Calculated properties

[HSE06] orthorhombic CuLaO3 (Pbcm, No. 57): unit-cell volume (Z = 4) = 276.6 Å³
[PBE+D3(BJ)] trigonal Pt2STeSe2 (P3m1, No. 156): unit cell volume = 119.9 Å³, number of formula units Z = 1
[PET-OMat-S (machine-learned potential)] VNi3Se4 (P-43m): volume of the conventional unit cell = 162.4 Å³, number of atoms in the cell = 8
[r²SCAN] tetragonal Cu3InY2 (P4mm, No. 99): volume of the unit cell = 115.6 Å³, number of formula units Z = 1, volume per atom = 19.27 Å³
[PBEsol] Co2NiGa (P4/mmm): volume of the conventional unit cell = 44.17 Å³, number of formula units Z = 1, volume per atom = 11.04 Å³
[MACE-MPA-0 (machine-learned potential)] monoclinic CuZnRh2Ti2 (C2/m, No. 12): unit-cell volume = 177.4 Å³, number of formula units Z = 2, volume per atom = 14.79 Å³
[EAM (force field)] trigonal Ni2Co (P-3m1, No. 164): cell volume (3 atoms) = 32.95 Å³
[r²SCAN] Hf3MoN4 (Pmm2): cell volume V (Z = 1) = 89.40 Å³